Computed values

At the r²SCAN+rVV10 shifted to the HSE06 gap level, C12H11CdCl2N5O3 (P-1, No. 2) shows a refractive index at 589 nm in a direction 29° from the a axis of 1.60, a n (λ = 589 nm, E at 33° to b) of 1.95 and a principal index of refraction at λ = 589 nm with vibration direction 50° from c of 2.30. According to r2SCAN, Rh2ZrAl (I4/mmm, No. 139) has an average Rh Bader charge of -1.57 e, an average Zr Bader charge of 1.70 e and an average Al Bader charge of 1.44 e.